We ran B3LYP on vacancy-ordered double perovskite Rb2SnBr6 [Fm-3m] and found that its conventional cell volume (Z = 4) is 1386 Å³ and its volume per atom is 38.51 Å³.

When Hf6HgPb2 [P-62m] is calculated with PBEsol, the conventional cell volume is 197.4 Å³ and the number of atoms in the cell is 9.

We ran PBE on In4AsP3 [P-43m] and found that its conventional cell volume is 217.5 Å³ and its number of formula units Z is 1.

When rocksalt MgTe is calculated with CHGNet 0.3.0 (machine-learned potential), the conventional cell volume is 214.8 Å³, the number of formula units Z is 4 and the volume per atom is 26.85 Å³.

We ran r2SCAN+rVV10 on Cs2SnBrF5 [I4mm] and found that its conventional cell volume (18 atoms) is 401.8 Å³ and its volume per atom is 22.32 Å³.

When CuAg3Sn2S4Se2 [P1] is calculated with r2SCAN, the conventional cell volume is 291.6 Å³ and the number of atoms in the cell is 12.

We ran PBE on Y2CuAu [Fm-3m] and found that its conventional cell volume (16 atoms) is 357.8 Å³.

When Fe3TlTe3 [P6_3/m] is calculated with PBE, the conventional cell volume (Z = 2) is 329.6 Å³.